| Crystal | Symmetry | Theory | Largest component of the Pockels tensor [pm/V] | Maximum electro-optic figure of merit n³r [pm/V] | Largest electro-optic n³r normalised to the permittivity along the field [pm/V] |
|---|---|---|---|---|---|
| MoNb12O33 | P1 | r²SCAN | 0.84 | 9.95 | 0.22 |
| Ba2KP5O15 | Pc | r²SCAN | 1.08 | 4.22 | 0.57 |
| SrPbSiO4 | P212121 | r²SCAN | 2.30 | 17.1 | 0.85 |